DFT results

r2SCAN+rVV10 gives Ba2HfS4 (space group I4/mmm) a cell volume V of 381.6 Å³ and a number of atoms in the cell of 14.